amorphous SiLaON (28.4 at.% Si, 8 at.% La, 53.5 at.% O and 10.2 at.% N)
functional: r²SCAN+rVV10
remark: a learned potential made the glass
harmonic specific heat at 500 K: 0.692 J/g·K
harmonic specific heat at 600 K: 0.732 J/g·K

Fe-P-B glass (19 at.% P and 8 at.% B, balance Fe)
functional: r2SCAN
remark: a learned potential made the glass
harmonic specific heat at 100 K: 0.246 J/g·K
harmonic specific heat at 150 K: 0.346 J/g·K
harmonic specific heat at 200 K: 0.404 J/g·K
harmonic specific heat at 250 K: 0.439 J/g·K
harmonic specific heat at 300 K: 0.462 J/g·K
harmonic specific heat at 400 K: 0.487 J/g·K

amorphous titanium lanthanum oxide (Ti0.76La0.24O1.88)
functional: r²SCAN+rVV10
remark: a learned potential made the glass
harmonic specific heat at 500 K: 0.641 J/g·K
harmonic specific heat at 600 K: 0.664 J/g·K

amorphous AlSiON (20.2 at.% Al, 20.2 at.% Si, 36.9 at.% O and 22.6 at.% N)
functional: r²SCAN+rVV10
remark: a learned potential made the glass
harmonic specific heat at 100 K: 0.210 J/g·K
harmonic specific heat at 150 K: 0.372 J/g·K
harmonic specific heat at 200 K: 0.517 J/g·K
harmonic specific heat at 250 K: 0.640 J/g·K
harmonic specific heat at 300 K: 0.741 J/g·K
harmonic specific heat at 400 K: 0.889 J/g·K

amorphous titanium silicon niobium oxide (Si/(Ti+Si+Nb) = 0.33, Nb/(Ti+Si+Nb) = 0.32)
functional: r²SCAN+rVV10
remark: a learned potential made the glass
harmonic specific heat at 500 K: 0.738 J/g·K
harmonic specific heat at 600 K: 0.773 J/g·K

amorphous Ge-doped SiO2 (11 cation % Ge)
functional: r²SCAN+rVV10
remark: a learned potential made the glass
harmonic specific heat at 100 K: 0.250 J/g·K
harmonic specific heat at 150 K: 0.390 J/g·K
harmonic specific heat at 200 K: 0.508 J/g·K
harmonic specific heat at 250 K: 0.607 J/g·K
harmonic specific heat at 300 K: 0.690 J/g·K
harmonic specific heat at 400 K: 0.818 J/g·K

amorphous Ge10P5Se78Te7
functional: r²SCAN+rVV10
remark: a learned potential made the glass
harmonic specific heat at 100 K: 0.220 J/g·K
harmonic specific heat at 150 K: 0.259 J/g·K
harmonic specific heat at 200 K: 0.279 J/g·K
harmonic specific heat at 250 K: 0.291 J/g·K
harmonic specific heat at 300 K: 0.297 J/g·K
harmonic specific heat at 400 K: 0.304 J/g·K

amorphous Se-Sb (26 at.% Sb, balance Se)
functional: r²SCAN+rVV10
harmonic specific heat at 500 K: 0.273 J/g·K
harmonic specific heat at 600 K: 0.274 J/g·K

amorphous SiZrON (33.6 at.% Si, 5.5 at.% Zr, 26.8 at.% O and 34.1 at.% N)
functional: r²SCAN+rVV10
remark: a learned potential made the glass
harmonic specific heat at 100 K: 0.187 J/g·K
harmonic specific heat at 150 K: 0.320 J/g·K
harmonic specific heat at 200 K: 0.438 J/g·K
harmonic specific heat at 250 K: 0.539 J/g·K
harmonic specific heat at 300 K: 0.625 J/g·K
harmonic specific heat at 400 K: 0.752 J/g·K

amorphous Hf-Ti-Si-O (cation ratio Hf:Ti:Si = 53:25:22)
functional: r²SCAN+rVV10
remark: a learned potential made the glass
harmonic specific heat at 100 K: 0.144 J/g·K
harmonic specific heat at 150 K: 0.221 J/g·K
harmonic specific heat at 200 K: 0.282 J/g·K
harmonic specific heat at 250 K: 0.330 J/g·K
harmonic specific heat at 300 K: 0.367 J/g·K
harmonic specific heat at 400 K: 0.416 J/g·K

amorphous Ge7Se93
functional: r²SCAN+rVV10
remark: a learned potential made the glass
harmonic specific heat at 100 K: 0.227 J/g·K
harmonic specific heat at 150 K: 0.267 J/g·K
harmonic specific heat at 200 K: 0.286 J/g·K
harmonic specific heat at 250 K: 0.296 J/g·K
harmonic specific heat at 300 K: 0.302 J/g·K
harmonic specific heat at 400 K: 0.309 J/g·K

W-Y-Al-Ta glass (20 at.% Y, 17 at.% Al and 12 at.% Ta, balance W)
functional: r2SCAN
remark: a learned potential made the glass; some cells are partly ordered
harmonic specific heat at 100 K: 0.123 J/g·K
harmonic specific heat at 150 K: 0.149 J/g·K
harmonic specific heat at 200 K: 0.161 J/g·K
harmonic specific heat at 250 K: 0.167 J/g·K
harmonic specific heat at 300 K: 0.171 J/g·K
harmonic specific heat at 400 K: 0.175 J/g·K

amorphous SiC0.754 (density 2.589 g/cm³)
functional: r²SCAN+rVV10
remark: a learned potential made the glass
harmonic specific heat at 100 K: 0.188 J/g·K
harmonic specific heat at 150 K: 0.365 J/g·K
harmonic specific heat at 200 K: 0.523 J/g·K
harmonic specific heat at 250 K: 0.654 J/g·K
harmonic specific heat at 300 K: 0.756 J/g·K
harmonic specific heat at 400 K: 0.896 J/g·K

amorphous hafnium aluminum oxide (Hf0.77Al0.23O1.885)
functional: r²SCAN+rVV10
remark: a learned potential made the glass
harmonic specific heat at 500 K: 0.365 J/g·K
harmonic specific heat at 600 K: 0.378 J/g·K

amorphous AlHfON (36 at.% Al, 7.4 at.% Hf, 32.3 at.% O and 24.3 at.% N)
functional: r²SCAN+rVV10
remark: a learned potential made the glass
harmonic specific heat at 100 K: 0.157 J/g·K
harmonic specific heat at 150 K: 0.269 J/g·K
harmonic specific heat at 200 K: 0.370 J/g·K
harmonic specific heat at 250 K: 0.454 J/g·K
harmonic specific heat at 300 K: 0.520 J/g·K
harmonic specific heat at 400 K: 0.611 J/g·K

amorphous HfScSiAlON (21 at.% Hf, 9.7 at.% Sc, 6.9 at.% Si, 2.8 at.% Al, 29.8 at.% O and 29.8 at.% N)
functional: r²SCAN+rVV10
remark: a learned potential made the glass
harmonic specific heat at 500 K: 0.404 J/g·K
harmonic specific heat at 600 K: 0.421 J/g·K